Simulation summary

Ba on Hf's site next to Ta on Hf's site in monoclinic HfO2 (P21/c) was studied in HSE06, where its pairing energy (E_F at midgap, > 0 is attractive) equals 0.66 eV and its pairing energy (E_F at the CBM, > 0 is attractive) equals -0.20 eV. A vacancy on the Te sublattice paired with a Cl substitutional on Te in zinc telluride was studied in r²SCAN (remark: the host may rearrange around Cl_Te–v_Te(-1); the host may rearrange around Cl_Te(-1); v_Te can rearrange into a lower defect), where its pairing energy ((Cl_Te-V_Te)[−] from Cl_Te[−] + V_Te[0], > 0 is attractive) equals 1.24 eV. Within HSE06, a Zn substitutional on In paired with a Zn substitutional on In in indium phosphide (remark: the host may rearrange around Zn_In–Zn_In(0)) is found to have a pairing energy ((Zn_In-Zn_In)[0] from Zn_In[−] + Zn_In[−] + 2 h⁺, > 0 is attractive) of 0.17 eV. N on O's site next to a vacancy of O in α-quartz GeO2 (P3121) was studied in r²SCAN (remark: N_O–v_O(+1) has rearranged away from the named sites), where its pairing energy ((N_O-V_O)[+] from N_O[0] + V_O[+], > 0 is attractive) equals 2.64 eV. An interstitial Li atom paired with an Al substitutional on Si in alpha-quartz silica was studied in r²SCAN, where its pairing energy ((Al_Si-Li_i)[+] from Al_Si[0] + Li_i[+], > 0 is attractive) equals 0.37 eV and its pairing energy ((Al_Si-Li_i)[0] from Al_Si[−] + Li_i[+], > 0 is attractive) equals 1.34 eV. In on Si's site next to interstitial H in diamond cubic Si (Fd-3m) was studied in r²SCAN, where its pairing energy ((In_Si-H_i)[0] from In_Si[−] + H_i[+], > 0 is attractive) equals 0.96 eV. Within PBE0, a Mg substitutional on Ga paired with an Al substitutional on Ga in beta-gallium oxide is found to have a pairing energy ((Al_Ga-Mg_Ga)[+] from Al_Ga[0] + Mg_Ga[+], > 0 is attractive) of 0.18 eV, a pairing energy ((Al_Ga-Mg_Ga)[0] from Al_Ga[0] + Mg_Ga[0], > 0 is attractive) of 0.06 eV and a pairing energy ((Al_Ga-Mg_Ga)[−] from Al_Ga[0] + Mg_Ga[−], > 0 is attractive) of 0.02 eV. An O substitutional on As paired with a Ga-on-As antisite in gallium arsenide was studied in HSE06, where its pairing energy ((Ga_As-O_As)[+] from Ga_As[0] + O_As[+], > 0 is attractive) equals 0.48 eV, its pairing energy ((Ga_As-O_As)[0] from Ga_As[−] + O_As[+], > 0 is attractive) equals 0.62 eV and its pairing energy ((Ga_As-O_As)[−] from Ga_As[2−] + O_As[+], > 0 is attractive) equals 0.85 eV. A Mg substitutional on Ga paired with a Mg substitutional on Ga in gallium phosphide was studied in r²SCAN, where its pairing energy ((Mg_Ga-Mg_Ga)[2−] from Mg_Ga[−] + Mg_Ga[−], > 0 is attractive) equals -0.33 eV. Within HSE06, a F substitutional on O paired with a Ca substitutional on Zr in monoclinic zirconia (remark: the host may rearrange around Ca_Zr(0)) is found to have a pairing energy (neutral pair from neutral constituents, > 0 is attractive) of 4.12 eV. A Mg substitutional on Ga paired with an In substitutional on Ga in gallium nitride was studied in HSE06, where its pairing energy ((In_Ga-Mg_Ga)[−] from In_Ga[0] + Mg_Ga[−], > 0 is attractive) equals -0.02 eV. Within HSE06, a Li substitutional on Zn paired with an In substitutional on Zn in zinc oxide (remark: a level of Li_Zn(0) may be missing; Li_Zn probably holds its hole too weakly here) is found to have a pairing energy (E_F at the VBM, > 0 is attractive) of 0.43 eV and a pairing energy (neutral pair from neutral constituents, > 0 is attractive) of 2.96 eV. Within PBE0, a Ta substitutional on Hf paired with a La substitutional on Hf in ordered Hf0.5Zr0.5O2 (Pc) (long-range-ordered alloy) (remark: some electrons of La_Hf–Ta_Hf(-5) may be the host's own; La_Hf–Ta_Hf(-5) may not be converged; some electrons of Ta_Hf(-4) may be the host's own) is found to have a pairing energy ((La_Hf-Ta_Hf)[5−] from La_Hf[−] + Ta_Hf[4−], > 0 is attractive) of -0.05 eV. Ca on La's site next to Mg on Al's site in rhombohedral LaAlO3 (R-3c) was studied in HSE06 (remark: a level of Ca_La–Mg_Al may be missing), where its pairing energy ((Ca_La-Mg_Al)[0] from Ca_La[0] + Mg_Al[0], > 0 is attractive) equals 0.66 eV. A N substitutional on O paired with a F substitutional on O in zircon-type hafnium silicate was studied in HSE06 (remark: the host may rearrange around F_O–N_O(-2); the host may rearrange around F_O(-1)), where its pairing energy ((F_O-N_O)[2−] from F_O[−] + N_O[−], > 0 is attractive) equals -0.19 eV. Within HSE06, an interstitial H atom paired with a C substitutional on N in zincblende boron nitride is found to have a pairing energy (E_F at the VBM, > 0 is attractive) of 0.99 eV, a pairing energy (E_F at midgap, > 0 is attractive) of 2.30 eV, a pairing energy (E_F at the CBM, > 0 is attractive) of -0.60 eV and a pairing energy (neutral pair from neutral constituents, > 0 is attractive) of 5.22 eV.